Crystal; Space group; Theory; me* [mₑ]
C6H13Cl2NO2PtS; P-1; r²SCAN+rVV10; 2.00